DFT results

According to r²SCAN, CrV2O7 (C2) has a unit cell volume of 253.4 Å³ and a number of atoms in the cell of 20.
At the PET-MAD-S 1.6+D3(BJ) (machine-learned potential) level, InGaSe2 (R3m, #160) shows a unit cell volume (hexagonal axes) of 320.4 Å³ and a number of atoms in the cell of 12.
At the r²SCAN level, NaPrRuH6 (F-43m, #216) shows a unit cell volume of 369.9 Å³ and a number of atoms in the cell of 36.
According to WC, half-Heusler ZrCoSb has a unit cell volume (Z = 4) of 218.8 Å³.
According to revTPSS, stishovite (SiO2) (P42/mnm, #136) has a unit cell volume of 47.48 Å³ and a number of formula units Z of 2.
At the PET-OMat-S (machine-learned potential) level, YNi2Ga2C (I4/mmm, #139) shows a unit cell volume of 183.0 Å³, a number of formula units Z of 2 and a volume per atom of 15.25 Å³.
At the GGA-PBEsol level, Zr4Ti4Cu3Ag (I4mm, #107) shows a unit cell volume of 414.1 Å³ and a number of atoms in the cell of 24.
At the r²SCAN level, Ce3Cu4Sn4 (Immm, #71) shows a unit cell volume (22 atoms) of 486.9 Å³ and a volume per atom of 22.13 Å³.
At the vdW-DF-cx+U level, Y2C (R-3m) shows a unit cell volume (hexagonal axes, 9 atoms) of 201.0 Å³.
At the HSE level, RbZn2AsTe (I4mm, #107) shows a unit cell volume of 277.3 Å³ and a number of formula units Z of 2.
At the PBE+D3 level, Al5P2As3 (R3m, #160) shows a unit cell volume (hexagonal axes, 30 atoms) of 668.8 Å³ and a volume per atom of 22.29 Å³.
According to r²SCAN, CaMgOs2Si2 (P4mm, #99) has a unit cell volume (6 atoms) of 110.6 Å³.
At the HSE level, CaFe3Ti4O12 (Im-3) shows a unit cell volume of 413.2 Å³ and a number of formula units Z of 2.
According to rMS-RPBEl, Ti3Al (Fmmm, #69) has a unit cell volume of 269.6 Å³ and a number of atoms in the cell of 16.
According to SevenNet-l3i5 (machine-learned potential), LuOH (R-3m, #166) has a unit cell volume (hexagonal axes) of 211.4 Å³ and a number of formula units Z of 6.
At the LDA level, Cd4Zn2TeS5 (C2, #5) shows a unit cell volume (Z = 2) of 566.2 Å³ and a volume per atom of 23.59 Å³.
According to GGA-PBEsol, Pb2HfZrO6 (Imm2, #44) has a unit cell volume of 302.9 Å³ and a number of formula units Z of 2.
According to r²SCAN, In2Ga2SbAs3 (R3m, #160) has a unit cell volume (hexagonal axes, 24 atoms) of 652.5 Å³.
According to PET-OMat-S (machine-learned potential), Pt3Ni2Al (Cmmm, #65) has a unit cell volume (24 atoms) of 328.2 Å³.
According to GGA-PBEsol, Fe3GaN (Pm-3m) has a unit cell volume of 51.95 Å³, a number of formula units Z of 1 and a volume per atom of 10.39 Å³.
According to r2SCAN+rVV10, MgPdInSb3 (P3m1, #156) has a unit cell volume of 1925 Å³, a number of formula units Z of 12 and a volume per atom of 26.74 Å³.
At the r²SCAN level, HfMoC2 (R3m) shows a unit cell volume (hexagonal axes, Z = 3) of 137.0 Å³.
At the PET-OMAD-S (machine-learned potential) level, Ge3SSeTe (Cm, #8) shows a unit cell volume of 277.5 Å³ and a number of formula units Z of 2.
According to WC, NbAsP (C2/m, #12) has a unit cell volume of 204.7 Å³ and a number of atoms in the cell of 12.
At the GGA-PBEsol level, CdMg3Se2STe (Cm, #8) shows a unit cell volume of 436.0 Å³, a number of atoms in the cell of 16 and a volume per atom of 27.25 Å³.
According to GGA-PBE, MgGa2 (P63/mmc, #194) has a unit cell volume (6 atoms) of 115.7 Å³.
At the r²SCAN level, Ga2BP3 (I-4m2, #119) shows a unit cell volume of 205.7 Å³ and a number of formula units Z of 2.
At the vdW-DF-cx level, K2Cs2SSe (P4mm, #99) shows a unit cell volume of 228.9 Å³, a number of formula units Z of 1 and a volume per atom of 38.15 Å³.
At the r2SCAN+U level, NaMo3O4(PO4)3 (P-1, #2) shows a unit cell volume of 601.7 Å³, a number of atoms in the cell of 46 and a volume per atom of 13.08 Å³.
According to r²SCAN, Pd2RuTe2 (Ibam, #72) has a unit cell volume (20 atoms) of 390.0 Å³.
According to MACE-MPA-0 (machine-learned potential), AgHfPd2 (P4/mmm) has a unit cell volume (4 atoms) of 69.13 Å³.
According to r2SCAN+rVV10, Cs2ReO3Cl3 (Pnma, #62) has a unit cell volume (36 atoms) of 901.1 Å³.